Q: What does r²SCAN give for Cu3ScO6 (Cmmm, No. 65)?
A: The EFG tensor eigenvalue Vzz for Sc is 6.12 ×10²¹ V/m², the quadrupole asymmetry parameter for scandium is 0.20, the magnitude of e²qQ/h at the Sc site is 32.5 MHz and the highest Sc NQR frequency is 6.94 MHz.

Q: What does r2SCAN+rVV10 give for Tl3La2CeS6 (C2/m, No. 12)?
A: The EFG tensor eigenvalue Vzz for La is 5.78 ×10²¹ V/m², the quadrupole asymmetry parameter for lanthanum is 0.03, the magnitude of e²qQ/h at the La site is 28.8 MHz and the highest La NQR frequency is 6.17 MHz.

Task: estimate the r2SCAN+U result for CoFeCm2O6 (P2_1/c, No. 14).
Answer: EFG tensor eigenvalue Vzz for Co -1.83 ×10²¹ V/m², quadrupole asymmetry parameter for cobalt 0.54, magnitude of e²qQ/h at the Co site 18.5 MHz, highest Co NQR frequency 3.85 MHz, EFG tensor eigenvalue Vzz for Fe -0.88 ×10²¹ V/m² and quadrupole asymmetry parameter for iron 0.80

Task: estimate the r²SCAN result for CaAg2(SeO3)2 (C2/m, No. 12).
Answer: EFG tensor eigenvalue Vzz for Ag -5.00 ×10²¹ V/m², quadrupole asymmetry parameter for silver 0.12, EFG tensor eigenvalue Vzz for Ca -2.86 ×10²¹ V/m², quadrupole asymmetry parameter for calcium 0.91, magnitude of e²qQ/h at the Ca site 2.82 MHz and highest Ca NQR frequency 0.551 MHz